Simulation summary

* AgAsF6 (P-31c): r2SCAN meta-GGA incompressibility 16 GPa